First-principles data

r2SCAN+rVV10 predicts that GaAsO3 (R-3) has a unit-cell volume (hexagonal axes) of 391.8 Å³ and a number of atoms in the cell of 30.

DFT-PBE gives wurtzite HgSe (P63mc) a unit-cell volume of 123.1 Å³ and a number of atoms in the cell of 4.

MACE-MPA-0 (machine-learned potential) gives In<sub>2</sub>PdLa<sub>3</sub>Mg<sub>3</sub> (P-62m, No. 189) a unit cell volume of 246.8 Å³ and a number of formula units Z of 1.

PBE+U gives ZrNiF<sub>6</sub> (Fm-3m, No. 225) a unit-cell volume of 534.2 Å³ and a number of atoms in the cell of 32.

DFT-r2SCAN predicts that NaCs<sub>2</sub>NF<sub>6</sub> (Fm-3m, No. 225) has a unit cell volume (40 atoms) of 627.1 Å³.

r2SCAN+rVV10 predicts that Cu<sub>2</sub>KBr<sub>2</sub>Cl (Cmcm, No. 63) has a conventional cell volume (24 atoms) of 601.0 Å³.

DFT-r2SCAN predicts that Sn<sub>4</sub>Au<sub>2</sub>PdCo (C2/m, No. 12) has a cell volume V of 325.3 Å³, a number of formula units Z of 2 and a volume per atom of 20.33 Å³.

DFT-PBEsol predicts that Al<sub>6</sub>Sb<sub>5</sub>As (Pm, No. 6) has a conventional cell volume (Z = 1) of 338.3 Å³.

DFT-r2SCAN gives MnMo<sub>2</sub>Hf (C2, No. 5) a unit-cell volume (Z = 40) of 2722 Å³.

DFT-r2SCAN predicts that AlMnHo (Imma, No. 74) has a volume of the unit cell (Z = 4) of 235.7 Å³.

revTPSS predicts that defect chalcopyrite Ga<sub>2</sub>HgSe<sub>4</sub> has a volume of the conventional unit cell of 364.7 Å³ and a number of atoms in the cell of 14.

PET-OMAD-S (machine-learned potential) predicts that MoTiC (I-4m2, No. 119) has a volume of the conventional unit cell (12 atoms) of 150.8 Å³.

DFT-PBEsol predicts that SnPb<sub>3</sub> (C2/m, No. 12) has a volume of the unit cell of 233.6 Å³ and a number of formula units Z of 2.

DFT-r2SCAN gives tetragonal HgCu<sub>2</sub>I<sub>4</sub> a unit cell volume (14 atoms) of 467.5 Å³.

HSEsol gives Ga<sub>2</sub>NbHf<sub>2</sub> (P4/mbm, No. 127) a unit cell volume (10 atoms) of 179.7 Å³.

r2SCAN+U+rVV10 gives V<sub>3</sub>BrCl<sub>7</sub> (Cm, No. 8) a volume of the unit cell of 515.0 Å³ and a number of atoms in the cell of 22.